Simulation summary

Calculations on BaRu3O12 (R3c) with r2SCAN meta-GGA yield a unit cell volume (hexagonal axes) of 2127 Å³ and a number of atoms in the cell of 96.
With EAM (force field), we obtain for L12 AuAg3 (Pm-3m) a unit cell volume of 67.25 Å³ and a number of atoms in the cell of 4.
With Stillinger-Weber (force field), we obtain for Cd10S2Te3Se5 (Pm) a unit cell volume (20 atoms) of 577.2 Å³.
With r2SCAN+rVV10, we obtain for Rb6Bi7Te14 (P-3m1) a unit cell volume of 1020 Å³ and a number of atoms in the cell of 27.
Calculations on YPdIn (F-43m) with r2SCAN meta-GGA yield a unit cell volume of 293.9 Å³, a number of atoms in the cell of 12 and a volume per atom of 24.49 Å³.
With PBE+D3, we obtain for half-Heusler MnPtSn (F-43m) a unit cell volume (Z = 4) of 232.4 Å³.
Calculations on TaWS4 (Pmma) with DFT-LDA yield a unit cell volume of 211.6 Å³ and a number of formula units Z of 2.
Calculations on Zr4IrCu (Cmmm) with HISS yield a unit cell volume (12 atoms) of 231.3 Å³ and a volume per atom of 19.27 Å³.
With r2SCAN meta-GGA, we obtain for Rb2CuF6 (I4/mmm) a unit cell volume of 300.1 Å³, a number of formula units Z of 2 and a volume per atom of 16.67 Å³.
With PBE+U, we obtain for Na3ErV2O8 (P2_1/c) a unit cell volume of 398.7 Å³, a number of formula units Z of 2 and a volume per atom of 14.24 Å³.
Calculations on ZrTi2CuN (P4/mmm) with r2SCAN meta-GGA yield a unit cell volume (Z = 1) of 73.19 Å³.
With HSE06 hybrid DFT, we obtain for La2PtGe3 (Imm2) a unit cell volume (Z = 2) of 276.5 Å³ and a volume per atom of 23.04 Å³.
Calculations on SrScPd2Al (I-4m2) with r2SCAN meta-GGA yield a unit cell volume (10 atoms) of 217.5 Å³.
With r2SCAN meta-GGA, we obtain for Ag2MnGeS4 (I-4) a unit cell volume of 353.3 Å³ and a number of formula units Z of 2.
Calculations on K4Li2Sm3H10 (I4/mmm) with DFT (PBE) yield a unit cell volume (Z = 2) of 761.1 Å³.
Calculations on WTeMoO9 (P3m1) with PET-MAD-S 1.6 (machine-learned potential) yield a unit cell volume (12 atoms) of 163.2 Å³.
With DFT (PBE), we obtain for In4Al3GaO12 (R3) a unit cell volume (hexagonal axes, 60 atoms) of 665.3 Å³ and a volume per atom of 11.09 Å³.
Calculations on B2PSb (P-4m2) with PET-MAD-S 1.6 (machine-learned potential) yield a unit cell volume of 58.29 Å³ and a number of atoms in the cell of 4.
Calculations on Pb15Zr16O45(TeO3) (P1) with HSE06 hybrid DFT yield a unit cell volume of 1165 Å³ and a number of atoms in the cell of 80.
With AM05, we obtain for LaAu4Sb (F-43m) a unit cell volume of 503.2 Å³, a number of atoms in the cell of 24 and a volume per atom of 20.97 Å³.
With DFT-LDA, we obtain for Ge2InGaSe5 (P3m1) a unit cell volume of 197.8 Å³ and a number of atoms in the cell of 9.
With r2SCAN meta-GGA, we obtain for PNH2Br3 (P1) a unit cell volume of 328.6 Å³ and a number of formula units Z of 2.
Calculations on Ca2Ni21B6 (Fm-3m) with DFT (PBE) yield a unit cell volume (116 atoms) of 1205 Å³.
With MACE-MPA-0 (machine-learned potential), we obtain for Y3IrNi2 (P4/mmm) a unit cell volume of 119.3 Å³ and a number of atoms in the cell of 6.
With r2SCAN meta-GGA, we obtain for Ta2O5 (tantalum(V) oxide) (C2) a unit cell volume (14 atoms) of 157.1 Å³ and a volume per atom of 11.22 Å³.
Calculations on CsRb2AgF6 (P2_1/c) with r2SCAN meta-GGA yield a unit cell volume of 415.6 Å³, a number of formula units Z of 2 and a volume per atom of 20.78 Å³.
Calculations on MnCoGe (P6_3mc) with r2SCAN meta-GGA yield a unit cell volume (6 atoms) of 77.16 Å³ and a volume per atom of 12.86 Å³.
With PBE+U, we obtain for Rb4Co2O5 (C2/c) a unit cell volume (44 atoms) of 894.5 Å³ and a volume per atom of 20.33 Å³.
Calculations on KO3Cl phase II (R3m) with PBE+D3(BJ) yield a unit cell volume (hexagonal axes) of 247.8 Å³ and a number of atoms in the cell of 15.
With HSE06+D3, we obtain for NiAs-type VTe (P63/mmc) a unit cell volume of 86.32 Å³, a number of atoms in the cell of 4 and a volume per atom of 21.58 Å³.
Calculations on CsK2RhO2 (I4/mmm) with r2SCAN meta-GGA yield a unit cell volume (12 atoms) of 283.2 Å³.
With GFN1-xTB (tight binding), we obtain for GeSi3 (Cm) a unit cell volume (24 atoms) of 540.5 Å³.